Computed values

Formula; Space group; Theory; Remark; Pugh's ductility index (B/G); Longitudinal elastic wave velocity (v_l) [km/s]; Transverse acoustic velocity [km/s]; Debye-averaged speed of sound [km/s]; Debye temperature [K]; Amorphous limit of the lattice thermal conductivity [W/(m K)]
WSeS; P-3m1; r²SCAN+rVV10; -; 1.38; 3.63; 2.20; 2.43; 270; 0.62
PtRh5Te8 (platinum rhodium telluride); F-43m; r2SCAN; metallic, and in good metals electrons carry most of the heat; 4.53; 3.93; 1.62; 1.84; 190; 0.48
NiMn2Fe3(PO4)6; P1; r²SCAN+U; -; 2.49; 7.09; 3.63; 4.06; 531; 1.5
Pd5GeP; P4/mmm; r2SCAN; metallic, and in good metals electrons carry most of the heat; 3.77; 4.85; 2.15; 2.43; 293; 0.84